ordered BaGe1.5Si0.5 (Fmmm, #69) by r2SCAN => average Bader volume of Ba 28.3 Å^3, average Bader volume of Ge 28.6 Å^3, average Bader volume of Si 25.3 Å^3
monoclinic NbAlO4 (C2/m, #12) by r2SCAN => average Bader volume of Al 3.3 Å^3, average Bader volume of Nb 9.7 Å^3, average Bader volume of O 14.3 Å^3
Li2CoCrS4 (C2/m) by r2SCAN => average Bader volume of Li 3.5 Å^3, average Bader volume of Co 9.3 Å^3, average Bader volume of Cr 9.3 Å^3, average Bader volume of S 23.6 Å^3
Nb2MnS6 (C2/m, #12) by r2SCAN+rVV10 => average Bader volume of Mn 12.3 Å^3, average Bader volume of Nb 11.9 Å^3, average Bader volume of S 23.2 Å^3
SiSe (C2, #5) by r2SCAN+rVV10 => average Bader volume of Si 14.9 Å^3, average Bader volume of Se 37.5 Å^3
SnSr3N (Cmmm, #65) by r2SCAN+rVV10 => average Bader volume of Sr 21.3 Å^3, average Bader volume of Sn 54.4 Å^3, average Bader volume of N 21.5 Å^3
InTl5I6 (C2/m, #12) by r2SCAN+rVV10 => average Bader volume of Tl 33.7 Å^3, average Bader volume of In 32.4 Å^3, average Bader volume of I 50.2 Å^3
SnHgRbTe3 (Cmcm, #63) by r2SCAN+rVV10 => average Bader volume of Rb 28.9 Å^3, average Bader volume of Hg 26.3 Å^3, average Bader volume of Sn 23.1 Å^3, average Bader volume of Te 42.6 Å^3
SnAlHf4C2 (P-6m2, #187) by r2SCAN => average Bader volume of Hf 14.0 Å^3, average Bader volume of Al 24.3 Å^3, average Bader volume of Sn 27.1 Å^3, average Bader volume of C 14.0 Å^3
Cs2ThTe3 (C2/m) by r2SCAN+rVV10 => average Bader volume of Cs 41.0 Å^3, average Bader volume of Th 25.0 Å^3, average Bader volume of Te 53.5 Å^3
CaCuMnTe3 (P21/m) by r2SCAN+rVV10 => average Bader volume of Ca 14.6 Å^3, average Bader volume of Cu 14.6 Å^3, average Bader volume of Mn 13.2 Å^3, average Bader volume of Te 36.8 Å^3
Pt2PdRh (R-3m, #166) by r2SCAN => average Bader volume of Rh 13.7 Å^3, average Bader volume of Pd 14.3 Å^3, average Bader volume of Pt 15.8 Å^3
RuMn2Ge (F-43m, #216) by r2SCAN => average Bader volume of Mn 11.0 Å^3, average Bader volume of Ru 17.2 Å^3, average Bader volume of Ge 14.7 Å^3
TiRbSeS2 (P-1, #2) by r2SCAN+rVV10 => average Bader volume of Rb 27.6 Å^3, average Bader volume of Ti 9.8 Å^3, average Bader volume of Se 32.4 Å^3, average Bader volume of S 31.3 Å^3
ZnPd6 (R-3m, #166) by r2SCAN => average Bader volume of Pd 15.4 Å^3, average Bader volume of Zn 11.3 Å^3
Cu2YErO4 (P-3m1, #164) by r2SCAN => average Bader volume of Er 13.0 Å^3, average Bader volume of Y 12.6 Å^3, average Bader volume of Cu 19.0 Å^3, average Bader volume of O 14.2 Å^3
thortveitite-type In2Ge2O7 (C2/m) by r2SCAN => average Bader volume of In 12.4 Å^3, average Bader volume of Ge 7.3 Å^3, average Bader volume of O 14.8 Å^3
AgPF6 (Fm-3m, #225) by r2SCAN => average Bader volume of Ag 21.1 Å^3, average Bader volume of P 2.2 Å^3, average Bader volume of F 14.8 Å^3
CoCaNaF6 (C2, #5) by r2SCAN+U => average Bader volume of Na 8.0 Å^3, average Bader volume of Ca 12.2 Å^3, average Bader volume of Co 7.2 Å^3, average Bader volume of F 15.7 Å^3
RuFeTaTi (P4mm, #99) by r2SCAN => average Bader volume of Ti 9.7 Å^3, average Bader volume of Ta 14.0 Å^3, average Bader volume of Fe 15.1 Å^3, average Bader volume of Ru 19.1 Å^3
Bi3Pd4Sr2Sb (P-4m2, #115) by r2SCAN+rVV10 => average Bader volume of Sr 20.4 Å^3, average Bader volume of Pd 23.4 Å^3, average Bader volume of Bi 28.3 Å^3, average Bader volume of Sb 27.6 Å^3
CuY3S2 (Immm, #71) by r2SCAN => average Bader volume of Y 15.9 Å^3, average Bader volume of Cu 29.3 Å^3, average Bader volume of S 27.1 Å^3
AlTi2O (P6_3/mmc, #194) by r2SCAN => average Bader volume of Ti 11.1 Å^3, average Bader volume of Al 18.8 Å^3, average Bader volume of O 10.1 Å^3
Bi2Se2Cl7 (P4/n) by r2SCAN+rVV10 => average Bader volume of Bi 20.1 Å^3, average Bader volume of Se 25.1 Å^3, average Bader volume of Cl 28.0 Å^3
Sc2Zr4N3S3 (C2/c) by r2SCAN => average Bader volume of Sc 9.7 Å^3, average Bader volume of Zr 13.0 Å^3, average Bader volume of N 13.5 Å^3, average Bader volume of S 21.6 Å^3
zinc-blende CdSe (F-43m, #216) by r2SCAN+rVV10 => average Bader volume of Cd 22.2 Å^3, average Bader volume of Se 34.6 Å^3
Sn2ZrSc (P2/c, #13) by r2SCAN => average Bader volume of Sc 12.8 Å^3, average Bader volume of Zr 17.8 Å^3, average Bader volume of Sn 31.5 Å^3
Nb3Sb3O13 (Cm, #8) by r2SCAN => average Bader volume of Nb 9.2 Å^3, average Bader volume of Sb 17.3 Å^3, average Bader volume of O 15.1 Å^3
Ru3Ra6O12Cl2 (P-3m1, #164) by r2SCAN => average Bader volume of Ra 28.0 Å^3, average Bader volume of Ru 10.1 Å^3, average Bader volume of O 14.0 Å^3, average Bader volume of Cl 38.4 Å^3
AlGaLaCa (F-43m, #216) by r2SCAN => average Bader volume of Ca 14.8 Å^3, average Bader volume of La 25.6 Å^3, average Bader volume of Ga 31.6 Å^3, average Bader volume of Al 32.9 Å^3
eta-Fe3Nb3N (Fd-3m, #227) by r2SCAN => average Bader volume of Nb 14.5 Å^3, average Bader volume of Fe 13.4 Å^3, average Bader volume of N 9.8 Å^3
PaPdI6 (C2/m, #12) by r2SCAN+rVV10 => average Bader volume of Pd 21.0 Å^3, average Bader volume of Pa 20.8 Å^3, average Bader volume of I 44.5 Å^3